1. K2Hf(PO4)2 (P-3, trigonal): r²SCAN+rVV10 magnetic moment 0.00 μB/formula unit
2. RbZr5Te8 (C2/m): r²SCAN+rVV10 magnetic moment 0.00 μB/formula unit
3. Ti4MnN2 (I4/mmm): r2SCAN magnetic moment 0.00 μB/formula unit
4. VO2F (P31, trigonal): r2SCAN magnetic moment 0.00 μB/formula unit